First-principles data

When Sr3LaSi8 in R32 is calculated with PBE, the unit cell volume (hexagonal axes) is 838.1 Å³ and the number of formula units Z is 3.
We ran r2SCAN on Hf2GaN in P63/mmc and found that its unit cell volume (8 atoms) is 123.0 Å³.